Computed values

* Fm-3m Au(100) on I4/mcm Hf2Si(211), fit 2: r²SCAN+rVV10 work of separation 3.64 J/m², minimum distance across the interface d_min 2.47 Å, work function of Au minus that of Hf2Si 0.921 eV